First-principles data

Li2NiFe2O5 (space group C2/c)
functional: r²SCAN+U
volume of the unit cell (40 atoms): 357.6 Å³

TiZr3C4 (space group Pm-3m)
functional: DFT (PBEsol)
cell volume: 96.93 Å³
number of formula units Z: 1
volume per atom: 12.12 Å³

FrAlS2 (space group C2/c)
functional: hybrid DFT (HSE06)
unit cell volume (Z = 4): 528.0 Å³

PbS (space group P63mc)
functional: DFT-LDA
unit cell volume (4 atoms): 101.5 Å³

Cs2CoFe2O6 (space group I-42d)
functional: r²SCAN+U
cell volume V (Z = 4): 859.8 Å³

La3SrSbSe4 (space group Cm)
functional: DFT (r2SCAN)
conventional cell volume: 632.0 Å³
number of formula units Z: 2
volume per atom: 35.11 Å³

As3PTe6 (space group Cm)
functional: HSE06+D3(BJ)
unit cell volume (20 atoms): 522.1 Å³
volume per atom: 26.10 Å³

Ca2H3Br (space group P-3m1)
functional: DFT (r2SCAN)
cell volume: 90.31 Å³
number of formula units Z: 1

ZnPb4S4Te (space group Imm2)
functional: hybrid DFT (HSE06)
unit-cell volume (Z = 2): 675.1 Å³

NiPt2PdGe2 (space group P3m1)
functional: PET-OMat-S (machine-learned potential)
unit cell volume (6 atoms): 92.08 Å³

Rh6LaGe4 (space group P-6m2)
functional: DFT (r2SCAN)
unit-cell volume: 173.4 Å³
number of atoms in the cell: 11
volume per atom: 15.76 Å³

Rb2NaLiCu2As2 (space group Pm)
functional: DFT (r2SCAN)
cell volume (8 atoms): 215.6 Å³
volume per atom: 26.96 Å³

AcRhAsO (space group P4/nmm)
functional: DFT (PBEsol)
cell volume V (Z = 2): 151.2 Å³

Ag3CuLi4Sr4O8 (space group Pm)
functional: DFT (PBEsol)
unit cell volume (Z = 1): 292.4 Å³

Sr2SbCl (space group P3m1)
functional: DFT (PBEsol)
cell volume (Z = 1): 154.1 Å³
volume per atom: 38.53 Å³

MoVCr2O8 (space group Immm)
functional: r²SCAN+U
unit cell volume (Z = 2): 244.8 Å³

LaScAg2F8 (space group I4/mmm)
functional: DFT (r2SCAN)
unit cell volume: 341.9 Å³
number of atoms in the cell: 24
volume per atom: 14.25 Å³

ZrScGa4 (space group P6/mmm)
functional: DFT (PBEsol)
unit cell volume: 102.0 Å³
number of atoms in the cell: 6

ZnHf5 (space group P4/mmm)
functional: DFT (r2SCAN)
cell volume (6 atoms): 125.9 Å³
volume per atom: 20.99 Å³

Sc3SeTe2 (space group Immm)
functional: DFT-LDA
conventional cell volume (12 atoms): 267.7 Å³
volume per atom: 22.31 Å³

CsYBiH (space group P3m1)
functional: SCAN0
unit cell volume: 151.8 Å³
number of formula units Z: 1

Ti3Nb3C4 (space group P3m1)
functional: DFT-LDA
conventional cell volume (Z = 1): 122.4 Å³

In4NAs3 (space group P3m1)
functional: HSEsol
conventional cell volume (8 atoms): 193.9 Å³

Mg3Zr2 (space group I4/mmm)
functional: DFT (r2SCAN)
unit cell volume (Z = 2): 228.2 Å³